DFT results

formula	space group	method	remark	result
trigonal GaIn2Sb2As	P3m1, No. 156	optB86b-vdW	-	volume of the conventional unit cell (Z = 1) 188.7 Å³; volume per atom 31.45 Å³
tetragonal Sr2HfSnO6	P4/mmm, No. 123	PBEsol	-	volume of the conventional unit cell 136.4 Å³; number of formula units Z 1; volume per atom 13.64 Å³
hexagonal Rb2Pt3Te4	P63/mmc, No. 194	r2SCAN+rVV10	-	volume of the conventional unit cell (18 atoms) 603.4 Å³
tetragonal Al5As4Sb	I-4, No. 82	PET-OMat-S (machine-learned potential)	-	volume of the conventional unit cell (20 atoms) 495.2 Å³; volume per atom 24.76 Å³
trigonal Fe5In	P-3m1, No. 164	r²SCAN	-	volume of the conventional unit cell 79.06 Å³; number of atoms in the cell 6; volume per atom 13.18 Å³
monoclinic Ge2Sb4SeTe7	Cm, No. 8	rVV10	-	volume of the conventional unit cell 898.5 Å³; number of formula units Z 2
trigonal Ba2CoZnO2Se2	P3m1, No. 156	PBEsol	not the ground state	volume of the conventional unit cell (Z = 1) 173.9 Å³
monoclinic Na2LiFe3O6	C2/m, No. 12	PBEsol	doubtful	volume of the conventional unit cell (Z = 2) 219.1 Å³; volume per atom 9.129 Å³